| crystal | symmetry | method | formation energy [eV/atom] |
|---|---|---|---|
| hexagonal Pb5GeSe6 | No. 189 | DFT (PBEsol) | -0.38 |
| orthorhombic Sn2Pb2STe3 | No. 47 | DFT (PBEsol) | -0.32 |